| Compound | Method | Result |
|---|---|---|
| Fm-3m TiN(100) on Pnma CuSbS2(001) | r2SCAN+rVV10 | smallest cross-interface atomic separation 2.58 Å; interfacial dipole -1.74 eV |
| cubic TaN(100)/tetragonal MgTa2O6(100) | r2SCAN+rVV10 | smallest cross-interface atomic separation 1.99 Å; interfacial dipole -1.78 eV |
| cubic Au(111)/cubic BeS(110) | r2SCAN+rVV10 | smallest cross-interface atomic separation 2.52 Å; interfacial dipole 0.501 eV |
| cubic V(111)/orthorhombic GeS(100) | r2SCAN+rVV10 | smallest cross-interface atomic separation 2.40 Å; interfacial dipole -0.33 eV |
| tetragonal TiAl3(001)/orthorhombic BaSiN2(010) | r2SCAN+rVV10 | smallest cross-interface atomic separation 3.62 Å; interfacial dipole 2.53 eV |
| rhombohedral Bi(01-12)/tetragonal AgTaF6(102) | r2SCAN+rVV10 | smallest cross-interface atomic separation 2.91 Å; interfacial dipole -2.62 eV |
| Pnma TiSi(001) on C2/m Ga2O3(100) | r2SCAN+rVV10 | smallest cross-interface atomic separation 1.87 Å; interfacial dipole -0.06 eV |
| Fm-3m NbC(100) on C2/c LuNbO4(110) | r2SCAN+rVV10 | smallest cross-interface atomic separation 2.25 Å; interfacial dipole 1.04 eV |
| Pnma NiSi(001) on R-3m LiRhO2(0001) | r2SCAN+rVV10 | smallest cross-interface atomic separation 1.72 Å; interfacial dipole 3.24 eV |
| cubic BaMoO3(111)/orthorhombic Ta3N5(110) | r2SCAN+rVV10 | smallest cross-interface atomic separation 2.06 Å; interfacial dipole -0.25 eV |
| cubic Cu3TaS4(110)/orthorhombic Sb2Se3(101) | r2SCAN+rVV10 | smallest cross-interface atomic separation 2.27 Å |
| orthorhombic Sr3P4(100)/cubic InP(110), coincidence cell 2 | r2SCAN+rVV10 | smallest cross-interface atomic separation 2.20 Å |
| orthorhombic NiSi(111)/rhombohedral Bi2Te2S(0001) | r2SCAN+rVV10 | smallest cross-interface atomic separation 2.44 Å |
| P63mc BeO(10-10) on C2/c ZnSiO3(100) | r2SCAN+rVV10 | smallest cross-interface atomic separation 1.65 Å |
| orthorhombic W2C(101)/cubic Ge(111) | r2SCAN+rVV10 | smallest cross-interface atomic separation 2.50 Å; interfacial dipole -0.371 eV |
| Fm-3m VN(100) on I4/m Ba2CaWO6(001) | r2SCAN+rVV10 | smallest cross-interface atomic separation 2.01 Å; interfacial dipole 0.64 eV |
| orthorhombic ZrPtGe(001)/rhombohedral KErTe2(0001) | r2SCAN+rVV10 | smallest cross-interface atomic separation 3.33 Å; interfacial dipole 2.57 eV |
| tetragonal In(101)/cubic AgCl(100) | r2SCAN+rVV10 | smallest cross-interface atomic separation 2.85 Å; interfacial dipole -0.862 eV |
| TaN(10-10) [P-62m]/orthorhombic Ag2SeO4(001) | r2SCAN+rVV10 | smallest cross-interface atomic separation 2.04 Å |
| tetragonal VNi3(112)/cubic GeTe(111) | r2SCAN+rVV10 | smallest cross-interface atomic separation 2.34 Å; interfacial dipole 1.04 eV |
| orthorhombic CuTe(001)/cubic InP(110) | r2SCAN+rVV10 | smallest cross-interface atomic separation 3.42 Å; interfacial dipole -0.293 eV |
| hexagonal YSi2(10-10)/TaN(11-20) [P-62m] | r2SCAN+rVV10 | smallest cross-interface atomic separation 1.79 Å |
| Fm-3m Ir2P(110) on R-3m Ba3V2O8(01-12) | r2SCAN+rVV10 | smallest cross-interface atomic separation 2.11 Å; interfacial dipole 1.91 eV |
| cubic Cu3Au(110)/trigonal BaMg2P2(0001) | r2SCAN+rVV10 | smallest cross-interface atomic separation 2.32 Å; interfacial dipole 1.45 eV |
| tetragonal Sn(110)/monoclinic Bi2In4S9(001) | r2SCAN+rVV10 | smallest cross-interface atomic separation 2.62 Å; interfacial dipole -0.30 eV |
| tetragonal PdHg(101)/cubic HfO2(111) | r2SCAN+rVV10 | smallest cross-interface atomic separation 2.47 Å; interfacial dipole 0.57 eV |
| orthorhombic Ir3Si4(100)/hexagonal CdS(10-10) | r2SCAN+rVV10 | smallest cross-interface atomic separation 2.13 Å; interfacial dipole -0.229 eV |
| cubic FeCo(110)/cubic BaSnO3(100), coincidence cell 2 | r2SCAN+rVV10 | smallest cross-interface atomic separation 2.11 Å; interfacial dipole 1.15 eV |
| tetragonal Sn(100)/monoclinic Ta2O5(100) | r2SCAN+rVV10 | smallest cross-interface atomic separation 2.74 Å; interfacial dipole -0.38 eV |
| cubic YRh2(111)/trigonal CaMg2N2(0001) | r2SCAN+rVV10 | smallest cross-interface atomic separation 2.12 Å; interfacial dipole 0.228 eV |
| orthorhombic PbCl2(100)/cubic InSb(100) | r2SCAN+rVV10 | smallest cross-interface atomic separation 2.67 Å |
| I41md NbAs(101) on I4/mmm La2O2Te(103) | r2SCAN+rVV10 | smallest cross-interface atomic separation 1.92 Å; interfacial dipole 1.83 eV |